Computed values

N-type conduction in F7HK2Ti (P21/m, no. 11) was studied in HSE06+SOC (remark: The electrons are so heavy that they may hop rather than move in bands, which the calculation assumes), where its maximum PF/τ at 600 K equals 1.4 ×10¹⁰ W/(m K² s) and its maximum PF/τ at 900 K equals 1.1 ×10¹⁰ W/(m K² s).